Computed values

Formula, Space group, Functional, Result
monoclinic Ni6IrZn2, "C2/m, monoclinic", r²SCAN, mean Bader basin volume (Ni) 11.2 Å³; mean Bader basin volume (Ir) 15.2 Å³; mean Bader basin volume (Zn) 11.2 Å³
monoclinic Ag2CuGaF6, "C2/m, monoclinic", PBEsol, bulk modulus 55 GPa
triclinic KSe2Br4, "P1, triclinic", r²SCAN+rVV10 shifted to the HSE06 gap, refractive index at long wavelengths 2.26; electronic permittivity 5.13; refractive index at 589 nm 2.51; birefringence at long wavelengths 0.165; birefringence at 589 nm 0.252; onset of direct absorption at 1 per μm 2.67 eV
tetragonal LaAuN, "P4/nmm, tetragonal", r²SCAN, mean Bader charge (La) 1.82 e; mean Bader charge (Au) -0.26 e; mean Bader charge (N) -1.56 e
tetragonal ordered Pd7In0.5Al0.5, "P4/mmm, tetragonal", r²SCAN, magnetic moment 0.0 μB per atom
tetragonal Ni5Pd2Zn, "I4/mmm, tetragonal", optPBE-vdW, density of states within about 0.2 eV of the Fermi level 1.274 states/eV per atom; spin polarisation near the Fermi level -57.34 %; largest spin moment on one atom 0.488 μB
rhombohedral SrNi4P2, "R-3m, rhombohedral", r²SCAN, "electrons per atom (filled shells, Ni 3d) 8.9; band centre from the Fermi level (filled shells, Ni 3d) -2.21 eV; electrons per atom (filled shells, P 3p) 4.1; band centre from the Fermi level (filled shells, P 3p) -4.78 eV"
trigonal MoSi5C6, "P3m1, trigonal", r²SCAN, formation energy -0.2 eV per atom
trigonal W2C, "P-31m, trigonal", r²SCAN, magnetic moment 0.0 μB per atom
tetragonal AlTa3N6, "I4_1/amd, tetragonal", r²SCAN, density 8.91 g/cm³; energy above competing phases 187 meV/atom; cohesive energy 6.78 eV/atom
hexagonal MgAg6Al, "P-6m2, hexagonal", r²SCAN, states at the Fermi level 0.30 per eV per atom
tetragonal MnScWO6, "P4_2nm, tetragonal", r²SCAN+U, hole mass (in the ab plane) 5.4 m_e; hole mass (along c) 8.0 m_e